With PET-OMat, harmonic, on a structure that the potential relaxed and DFT didn't, we obtain for monoclinic BaCoInO4 (space group P2_1) a MLIP ratio of the top to the bottom of the first phonon gap (1 if gapless) of 1.09, an E_ZP (ML potential) of 48.4 meV atom⁻¹ and a MLIP vibrational entropy S_vib at 298 K of 182.0 J/(mol K).
Calculations on orthorhombic Cs2PdBi2 (space group Cmcm) with r2SCAN+rVV10 yield an entropy of lattice vibrations at 50 K of 84.0 J/(mol K), an entropy of lattice vibrations at 100 K of 155.0 J/(mol K), an entropy of lattice vibrations at 200 K of 236.5 J/(mol K), an entropy of lattice vibrations at 298 K of 285.0 J/(mol K), an entropy of lattice vibrations at 600 K of 371.5 J/(mol K) and an entropy of lattice vibrations at 1000 K of 435.5 J/(mol K).
Calculations on monoclinic Zr2NiGa3 (space group Cm) with r²SCAN yield an energy above the convex hull of 20 meV atom⁻¹, a cohesive energy of 4.74 eV atom⁻¹, a density of states at the Fermi energy of 0.46 per eV per atom, a bare linear specific-heat coefficient γ_b of 6.48 mJ/(mol K²) and a density of 7.52 g/cm3.
With r²SCAN, we obtain for monoclinic CaIn2F8 (space group C2/m) a C_V at 50 K of 53 J/(mol K), a C_V at 100 K of 121 J/(mol K), a C_V at 200 K of 201 J/(mol K), a C_V at 298 K of 235 J/(mol K), a C_V at 600 K of 263 J/(mol K) and a C_V at 1000 K of 271 J/(mol K).
With r2SCAN+rVV10, quasi-harmonic to first order, at constant pressure, with the electrons' part, if any, we obtain for monoclinic RbGeH (space group P2_1/m) a heat capacity at constant pressure at room temperature (r2SCAN) of 57.6 J/(mol K).
Calculations on SrIr4Ge2 (space group P42/mnm) (element: Ge) with PBEsol, harmonic yield a top-to-bottom frequency ratio of the lowest-lying gap in the PBEsol phonon spectrum (1 when there is no gap) of 1.04, a phonon zero-point energy (ZPE) with the PBEsol functional of 28.7 meV atom⁻¹, a phonon entropy at 298 K calculated with the PBEsol functional of 243.6 J/(mol K), a phonon band centre of the Ge sublattice (DFT-PBEsol) of 199 cm-1, a PBEsol ⟨F⟩ of Ge of 182 N/m and a PBEsol rms displacement of Ge along one axis at 0 K of 0.0364 angstrom.
With r²SCAN, we obtain for monoclinic Eu3(BO3)2 (space group C2/c) an entropy of lattice vibrations at 50 K of 25 J/(mol K), an entropy of lattice vibrations at 100 K of 77 J/(mol K), an entropy of lattice vibrations at 200 K of 170 J/(mol K), an entropy of lattice vibrations at 298 K of 242 J/(mol K), an entropy of lattice vibrations at 600 K of 395 J/(mol K) and an entropy of lattice vibrations at 1000 K of 524 J/(mol K).
Calculations on rhombohedral YMgZn17 (space group R3m) with r²SCAN yield an energy above the convex hull of 22 meV atom⁻¹, a cohesive energy of 1.78 eV atom⁻¹, a density of states at the Fermi energy of 0.22 per eV per atom, a bare linear specific-heat coefficient γ_b of 9.9 mJ/(mol K²) and a density of 6.97 g/cm3.
With r²SCAN, we obtain for tetragonal Nb4CoAs (space group P4/mcc) an energy above the convex hull of 74 meV atom⁻¹, a cohesive energy of 5.86 eV atom⁻¹, a density of states at the Fermi energy of 0.54 per eV per atom, a bare linear specific-heat coefficient γ_b of 7.62 mJ/(mol K²) and a density of 8.58 g/cm3.
Calculations on Am2OI3 (space group C2/m) with r2SCAN+rVV10 yield an energy above the convex hull of 86 meV atom⁻¹, a cohesive energy of 4.10 eV atom⁻¹, a density of states at the Fermi energy of 0.71 per eV per atom, a bare linear specific-heat coefficient γ_b of 10.08 mJ/(mol K²), a density of 7.61 g/cm3 and a SOC-corrected formation energy of -2.014 eV atom⁻¹.
With PBEsol+DMFT, we obtain for L12-ordered Ni3Co a γ_el of 112.60 mJ/(mol K²).
With r²SCAN, we obtain for hcp palladium (Pd) an energy above the convex hull of 33 meV atom⁻¹, a cohesive energy of 4.07 eV atom⁻¹, a density of states at the Fermi energy of 1.37 per eV per atom, a bare linear specific-heat coefficient γ_b of 3.23 mJ/(mol K²) and a density of 11.75 g/cm3. Experimentally, Pd (Fm-3m) has a cohesive energy of 3.89 eV per atom (0 K), a Sommerfeld coefficient of 9.9 mJ/(mol K²) (low-temperature heat capacity) and a density of 12.02 g/cm³ (wrought metal).
Calculations on cubic ScAg2Al (space group Fm-3m) with r²SCAN yield an energy above the convex hull of 0.0 meV atom⁻¹, a cohesive energy of 3.67 eV atom⁻¹, a density of states at the Fermi energy of 0.37 per eV per atom, a bare linear specific-heat coefficient γ_b of 3.52 mJ/(mol K²) and a density of 6.77 g/cm3.
Calculations on B20 RhSn with r²SCAN yield an entropy of lattice vibrations at 50 K of 7.4 J/(mol K), an entropy of lattice vibrations at 100 K of 26.0 J/(mol K), an entropy of lattice vibrations at 200 K of 54.6 J/(mol K), an entropy of lattice vibrations at 298 K of 73.4 J/(mol K), an entropy of lattice vibrations at 600 K of 107.6 J/(mol K) and an entropy of lattice vibrations at 1000 K of 132.8 J/(mol K).
Calculations on Sc3Mg2Ni2 (space group Cmmm) with r²SCAN yield an energy above the convex hull of 44 meV atom⁻¹, a cohesive energy of 3.79 eV atom⁻¹, a density of states at the Fermi energy of 0.62 per eV per atom, a bare linear specific-heat coefficient γ_b of 10.15 mJ/(mol K²) and a density of 3.67 g/cm3.
Calculations on BaPt2Sb2 (space group C2/m) with r2SCAN+rVV10 yield an energy above the convex hull of 41 meV atom⁻¹, a cohesive energy of 4.87 eV atom⁻¹, a density of states at the Fermi energy of 0.49 per eV per atom, a bare linear specific-heat coefficient γ_b of 5.80 mJ/(mol K²), a density of 10.19 g/cm3 and a SOC-corrected formation energy of -0.823 eV atom⁻¹. As measured, BaPt2Sb2 (monoclinic variant of CaBe2Ge2 type, C2/m) has a Sommerfeld coefficient of 8.6 mJ/(mol K²) (polycrystal).